Computed values

We ran DFT-r2SCAN on CuTh2AsN2 (P63/mmc) and found that its formation energy is -1.56 eV/atom. We ran DFT-PBE on hexagonal LiVCl3 (#194) and found that its formation energy is -1.40 eV/atom. When rhombohedral HgSnCl6 (#148) is calculated with r2SCAN+rVV10, the formation energy is -1.03 eV/atom. We ran AM05 on ilmenite-type zinc metastannate (#148) and found that its formation energy is -1.48 eV/atom. We ran DFT-r2SCAN on LaNiZnSi2 (I-4m2) and found that its formation energy is -0.67 eV/atom. We ran r2SCAN+rVV10 on NaInAl2Te4 (I422) and found that its formation energy is -0.63 eV/atom. When hexagonal NaAg3Bi2O6 (#188) is calculated with DFT-r2SCAN, the formation energy is -0.87 eV/atom. When monoclinic BeBrCl (#12) is calculated with r2SCAN+rVV10, the formation energy is -1.41 eV/atom. We ran rev-vdW-DF2 on tetragonal Hf2MoC2N (#107) (remark: doubtful: it includes the strain energy of another functional's geometry) and found that its formation energy is -1.05 eV/atom. We ran DFT-r2SCAN on L10 TiGa (#123) and found that its formation energy is -0.53 eV/atom. We ran DFT-r2SCAN on tetragonal NaMnP (#129) and found that its formation energy is -0.71 eV/atom. We ran DFT-r2SCAN on cubic Sc2MgRe (#225) and found that its formation energy is -0.01 eV/atom. When ZrGeF6 (R-3) is calculated with DFT-r2SCAN, the formation energy is -3.23 eV/atom. We ran DFT-PBEsol on monoclinic CsBaAsP6 (#4) and found that its formation energy is -0.46 eV/atom. We ran DFT-PBEsol on trigonal Hf2TaC3 (#164) and found that its formation energy is -0.93 eV/atom. When orthorhombic CsHgCl3 (#62) is calculated with r2SCAN+rVV10, the formation energy is -1.50 eV/atom. We ran vdW-DF2 on trigonal Sn2(BF4)Cl3 (#157) and found that its formation energy is -2.13 eV/atom. When orthorhombic MnFeO2(OH)2 (#43) is calculated with r2SCAN+U, the formation energy is -1.56 eV/atom. When Li2PtCl6 (Fm-3m) is calculated with DFT-PBEsol, the formation energy is -0.97 eV/atom. When tetragonal Ti2MnGa (#123) is calculated with DFT-r2SCAN, the formation energy is -0.37 eV/atom. We ran PBEsol+D3 on hexagonal LiIS3 (#173) and found that its formation energy is -0.38 eV/atom. When MgTiRhGa (F-43m) is calculated with r2SCAN+rVV10, the formation energy is -0.56 eV/atom. We ran DFT-r2SCAN on tetragonal BaMoN2 (#129) and found that its formation energy is -0.67 eV/atom. We ran DFT-r2SCAN on Y2UO6 (P-3m1) and found that its formation energy is -3.72 eV/atom.